With r²SCAN, we obtain for Ti₂FeNiIr₂Ga₂ (P4̄m2) a states at Fermi level with spin-orbit coupling of 0.45 per eV per atom.